First-principles data

Compound	Space group	Method	Result
HfWC$_{2}$	R3m	r²SCAN	conventional cell volume (hexagonal axes, Z = 3) 136.8 Å³
Ba2Br5	Ibam	GGA-PBEsol	conventional cell volume (28 atoms) 876.5 Å³; volume per atom 31.30 Å³
Ga$_{2}$SnVO$_{4}$	P1	r2SCAN+U+rVV10	conventional cell volume (Z = 9) 959.8 Å³; volume per atom 13.33 Å³
TaNiPdAu	F222	GGA-PBEsol	conventional cell volume 233.7 Å³; number of atoms in the cell 16